Simulation summary

compound  space group  theory  result
SiC3  P-4m2, No. 115  PET-OMat-S (machine-learned potential)  unit cell volume (Z = 1) 32.40 Å³; volume per atom 8.101 Å³
Ag8InSn2  C2/m, No. 12  r2SCAN meta-GGA  unit cell volume (Z = 2) 444.2 Å³
MgCdZnO3  P3m1, No. 156  SevenNet-l3i5 (machine-learned potential)  unit cell volume 66.51 Å³; number of atoms in the cell 6
Zr2AlSb  Pmn2_1, No. 31  DFT (PBE)  unit cell volume (Z = 2) 171.9 Å³
AgZnVO4  I-4, No. 82  DFT (PBEsol)  unit cell volume 209.2 Å³; number of formula units Z 2
Cu3Sn  P6_3/mmc, No. 194  r2SCAN meta-GGA  unit cell volume (Z = 2) 112.3 Å³
MgZn2S3  Imm2, No. 44  r2SCAN meta-GGA  unit cell volume 246.4 Å³; number of atoms in the cell 12
coronene (C24H12)  -  HSE06+D3  unit cell volume (72 atoms) 698.1 Å³